Calculated properties

Q: What does r2SCAN-L give for KBaBi [F-43m, no. 216]?
A: The mean electron effective mass is 0.21 m_e.

Q: What does r²SCAN give for MgBe2P2 [P-3m1]?
A: The mean electron effective mass is 0.33 m_e.

Q: What does r²SCAN give for YScCu2O4 [P-3m1, no. 164] (-3.6% biaxial strain in the (0001) plane)?
A: The mean electron effective mass is 0.94 m_e.

Task: estimate the r2SCAN+rVV10 result for Ba2PF [P3m1].
Answer: mean electron effective mass 0.40 m_e

Task: estimate the r²SCAN result for Ca2PtRhO6 [C2/m, no. 12].
Answer: mean electron effective mass 14.00 m_e

Task: estimate the GGA-PBEsol result for cubic CaF2 (+0.5% uniaxial strain along [111]).
Answer: mean electron effective mass 0.55 m_e

Task: estimate the LDA result for CsBiSSe [R3m, no. 160].
Answer: mean electron effective mass 0.19 m_e

Task: estimate the r2SCAN+rVV10 result for Rb2SrBr4 [Pbam, no. 55].
Answer: mean electron effective mass 0.41 m_e

Task: estimate the LDA result for K2TeI6 [Fm-3m, no. 225].
Answer: mean electron effective mass 0.25 m_e

Q: What does r2SCAN+rVV10 give for Sb2OS2 [Cmc2_1, no. 36]?
A: The mean electron effective mass is 0.28 m_e.

Task: estimate the r2SCAN+U+rVV10 result for TlAgCoBr4 [I-4].
Answer: mean electron effective mass 27.00 m_e

Task: estimate the r²SCAN result for SrNb8O14 [Pbam, no. 55].
Answer: mean electron effective mass 1.60 m_e

Q: What does r²SCAN give for Li2GeSiS4 [Pmn2_1, no. 31]?
A: The mean electron effective mass is 0.50 m_e.

Task: estimate the r²SCAN result for BeZnSi2P4 [Aem2, no. 39] (remark: doubtful: the gap is so narrow that the bands may be inverted).
Answer: mean electron effective mass 0.37 m_e

Q: What does r²SCAN give for HfSnGe2O8 [Cmmm, no. 65]?
A: The mean electron effective mass is 0.30 m_e.

Task: estimate the r²SCAN result for Pb2YTaO6 [C2/m].
Answer: mean electron effective mass 0.36 m_e

Task: estimate the r2SCAN+rVV10 result for Ba3LaBiS6 [R-3c, no. 167].
Answer: mean electron effective mass 1.50 m_e

Q: What does r2SCAN+rVV10 give for Li2PbI4 [C2/m]?
A: The mean electron effective mass is 0.37 m_e.

Task: estimate the r2SCAN+rVV10 result for C9H11ClCu2O10 [Cmcm, no. 63].
Answer: mean electron effective mass 12.00 m_e

Q: What does mBJ give for In4AsPSb2 [I-4, no. 82]?
A: The mean electron effective mass is 0.04 m_e.

Q: What does r2SCAN+rVV10 give for ordered Mg0.2Cd0.8Se [R3m, no. 160]?
A: The mean electron effective mass is 0.13 m_e.

Q: What does r2SCAN+rVV10 give for C9H5BrO2 [P2_1, no. 4]?
A: The mean electron effective mass is 3.50 m_e.

Q: What does GGA-PBEsol give for BaSbAsO6 [P-31m, no. 162]?
A: The mean electron effective mass is 0.56 m_e.

Task: estimate the GGA-PBEsol result for Rb2NaAuO [P4/mmm].
Answer: mean electron effective mass 0.33 m_e

Task: estimate the r2SCAN+rVV10 result for TlSbTe2 [R-3m].
Answer: mean electron effective mass 0.13 m_e

Task: estimate the PBEsol+D3 result for ordered KBr0.5I0.5 [P4/mmm, no. 123].
Answer: mean electron effective mass 0.35 m_e

Q: What does GGA-PBEsol give for Ga2B3N5 [Cm]?
A: The mean electron effective mass is 0.44 m_e.

Q: What does GGA-PBEsol give for BaSr2Sc4O9 [R-3m, no. 166]?
A: The mean electron effective mass is 0.61 m_e.

Q: What does HSE06+D3 give for C16H4Br4N4 [P-1, no. 2] (+1.2% biaxial strain in the (100) plane)?
A: The mean electron effective mass is 3.51 m_e.

Task: estimate the r2SCAN+rVV10 result for CaGa6Te10 [C2, no. 5].
Answer: mean electron effective mass 0.69 m_e

Task: estimate the r²SCAN result for LaTeF [P4/nmm, no. 129].
Answer: mean electron effective mass 0.47 m_e

Q: What does r2SCAN+rVV10 give for La3SbS6 [Cmc2_1, no. 36]?
A: The mean electron effective mass is 1.30 m_e.